Crystal, Space group, System, Method, Theoretical band gap [eV], measured
C11H9Cl2N3O, P-1, -, r²SCAN+rVV10, 3.0, -
(GaxSb1−x)2O3 (x = 0.9375), C2/m, random solid solution, HSE, 2.2, -
InxGa1−xSe (x = 0.75), R3m, random solid solution, HSE, 1.3, -
NaLi2MnO4, Pmn2_1, -, r²SCAN+U, 2.2, -
FrBiPo2, R-3m, -, HSE, 0.8, -
MgHg3RhNi, C2/m, -, HSE, 0.0, -
SrZnCdF6, P312, +2% biaxial strain in the (0001) plane, HSE, 6.4, -
WSnPt2S8, C2/m, -, GFN1-xTB (tight binding), 0.0, -
Cs2La2SSe3, P3m1, -, HSE, 3.0, -
Sn11TeS24, R-3, -, HSE06+D3, 1.7, -
(110) Ti2Ag5 surface, I4/mmm, 4.1 Å film, HSE, 0.0, -
ABW-type CsCoPO4, P2_1/c, -, HSE, 5.0, -
CsZnRhF6, Imma, -, HSE, 3.6, -
PbCo3(P2O7)2, P2_1/c, -, r²SCAN+U, 3.6, -
Mg8Pd2Pt, Immm, -, r²SCAN, 0.0, -
Al2GeSe, I-42d, -, DD-RSH-CAM with spin-orbit coupling, 1.9, -
RbOsBr6, R-3m, -, HSE, 1.3, -
Hf4ZrIr5, P4/mmm, -, optB88-vdW, 0.0, -
gamma-Sn3N4, -, -, evGW@r²SCAN, 1.5, "band gap = 1.55 eV (γ, spinel)"
Sr4Ag2N, I4/mmm, -, HISS, 0.0, -
BiAl2S4, P4/nnc, -, r²SCANh, 3.5, -
As2O5, P212121, -, HSE06+D3, 4.0, -
Nb3Ge, I-4, -, r²SCAN, 0.0, "Nb3Ge (phase not stated): band gap = 0 eV (a metal, no gap)"
CeCrBO5, C2/c, -, HSE, 2.0, -